DFT results

| crystal | space group | theory | result |
|---|---|---|---|
| CuBaSi | P63/mmc, hexagonal | BLYP | cell volume (6 atoms) 162.5 Å³ |
| Cu5Ag | P4/mmm, tetragonal | hybrid DFT (HSE06) | unit cell volume 78.04 Å³; number of atoms in the cell 6 |
| LaNbO4 | I41/a | DFT (PBEsol) | cell volume 331.6 Å³; number of formula units Z 4 |
| PdSbTe | P213 | r²SCAN+rVV10 | cell volume 284.5 Å³; number of atoms in the cell 12 |